DFT results

crystal  space group  functional  result
VP2S6  R3, no. 146  r²SCAN+D3(BJ)  unit-cell volume (hexagonal axes) 565.2 Å³; number of atoms in the cell 27
In3AlSb4  Pmm2, no. 25  SevenNet-0 (machine-learned potential)  unit-cell volume 279.3 Å³; number of formula units Z 1; volume per atom 34.92 Å³
TaPd6Zn  P4/mmm, no. 123  DFT (r2SCAN)  unit-cell volume 119.0 Å³; number of formula units Z 1; volume per atom 14.88 Å³
AgCu2AsTe4  I-42m, no. 121  DFT (r2SCAN)  unit-cell volume (16 atoms) 448.3 Å³; volume per atom 28.02 Å³
Cd3SSe2  Imm2, no. 44  Stillinger-Weber (force field)  unit-cell volume 320.4 Å³; number of atoms in the cell 12
CN  Pnnm, no. 58  DFT (LDA)  unit-cell volume 48.27 Å³; number of atoms in the cell 8
MgPt5Zn4  P4/mmm, no. 123  DFT (PBEsol)  unit-cell volume 142.2 Å³; number of formula units Z 1
Ta2NbW5  Cmmm, no. 65  PET-MAD-S 1.6 (machine-learned potential)  unit-cell volume 533.0 Å³; number of formula units Z 4; volume per atom 16.66 Å³
C15 ZrZn2  Fd-3m, no. 227  PET-MAD-S 1.6 (machine-learned potential)  unit-cell volume 393.7 Å³; number of atoms in the cell 24
Cs3Ag2Br6  I4/mmm, no. 139  r²SCAN+rVV10  unit-cell volume (Z = 2) 802.8 Å³; volume per atom 36.49 Å³
Ca9In3O2  P-3m1, no. 164  DFT (r2SCAN)  unit-cell volume 359.5 Å³; number of atoms in the cell 14
TiCo6Si5Ge  P-6m2, no. 187  PET-OMat-S (machine-learned potential)  unit-cell volume 155.3 Å³; number of atoms in the cell 13
Ca4N2Se  Cmcm, no. 63  DFT (PBEsol)  unit-cell volume 538.4 Å³; number of atoms in the cell 28; volume per atom 19.23 Å³
Li2CaAg2As2  R-3m, no. 166  PET-OMAD-S (machine-learned potential)  unit-cell volume (hexagonal axes) 381.7 Å³; number of atoms in the cell 21
Cd2WVN4  P-6m2, no. 187  DFT (PBEsol)  unit-cell volume (Z = 1) 87.76 Å³
AlB2-type YB2  -  DFT (PBEsol)  unit-cell volume (3 atoms) 35.48 Å³; volume per atom 11.83 Å³